DFT results

a-Si₀.₃₆₃₆N₀.₁₈₁₈O₀.₄₅₄₅, Ge atom occupying a Si site, site-averaged / HSE (remark: this method failed its lab check in oxides; a learned potential made the glass; HSE06 spreads holes too much in silica) / effective correlation energy U for charge state -1: -0.60 eV
a-Hf₀.₃₃₃₃O₀.₆₆₆₇, Ag in an interstitial position, site-averaged / HSE (remark: this method failed its lab check; a learned potential made the glass) / effective correlation energy U for charge state +1: 3.68 eV / effective correlation energy U for charge state 0: -0.45 eV
a-Nb₀.₂₈₅₇O₀.₇₁₄₃, Cu in an interstitial position, site-averaged / HSE (remark: this method failed its lab check; a learned potential made the glass) / effective correlation energy U for charge state +2: 1.78 eV
a-Si₀.₃₃₃₃O₀.₆₆₆₇, Co atom occupying a Si site, site-averaged / HSE (remark: this method failed its lab check; a learned potential made the glass; HSE06 spreads holes too much in silica; only 2 of 6 sites gave a value) / effective correlation energy U for charge state 0: 2.25 eV
a-Si–N (42.9 at.% Si and 57.1 at.% N), Pb atom occupying a Si site, site-averaged / HSE (remark: this method failed its lab check in oxides; a learned potential made the glass; only 3 of 6 sites gave a value) / effective correlation energy U for charge state -1: 0.20 eV
a-Sr₀.₂Ti₀.₂O₀.₆, Ta atom occupying a Ti site, site-averaged / HSE (remark: this method failed its lab check; a learned potential made the glass; only 1 of 6 sites gave a value) / effective correlation energy U for charge state 0: -0.09 eV
a-Zr₀.₁₈₁₈Al₀.₁₈₁₈O₀.₆₃₆₄, W atom occupying a Zr site, site-averaged / HSE (remark: this method failed its lab check; a learned potential made the glass) / effective correlation energy U for charge state +1: 0.77 eV / effective correlation energy U for charge state 0: 0.73 eV